First-principles data

Within GGA-PBEsol, Ag3Ga2BiSe6 (C2/m) is found to have a cell volume V of 503.9 Å³ and a number of formula units Z of 2.

Mo2GeSi3 (Amm2) was studied in MS1, where its cell volume V (12 atoms) equals 165.0 Å³ and its volume per atom equals 13.75 Å³.

Within MACE-MPA-0 (machine-learned potential), HfZr2NbO8 (I-4) is found to have a cell volume V of 276.1 Å³ and a number of atoms in the cell of 24.

Within r2SCAN+rVV10, V2Se3 (C2/m) is found to have a cell volume V of 395.8 Å³ and a number of atoms in the cell of 20.

Sr3Ru2O7 (Ccce) was studied in r²SCAN, where its cell volume V (Z = 4) equals 629.8 Å³.

Within r²SCAN, PtAgAuZn (P4mm) is found to have a cell volume V of 63.24 Å³ and a number of formula units Z of 1.

Co4Ni (Immm) was studied in EAM (force field), where its cell volume V (10 atoms) equals 116.5 Å³.

Within PET-OMat-S (machine-learned potential), Sc3Ni2Hg (P4/mmm) is found to have a cell volume V (6 atoms) of 107.1 Å³ and a volume per atom of 17.86 Å³.

TiRh3 (R-3m) was studied in MACE-MPA-0 (machine-learned potential), where its cell volume V (hexagonal axes) equals 172.9 Å³ and its number of formula units Z equals 3.

Within GGA-PBEsol, perovskite strontium cobaltate is found to have a cell volume V (5 atoms) of 53.86 Å³.

Within r²SCAN, LiAlSbS4 (Imma) is found to have a cell volume V (28 atoms) of 565.6 Å³.

Within r²SCAN, VRuIrGa (F-43m) is found to have a cell volume V of 218.2 Å³ and a number of atoms in the cell of 16.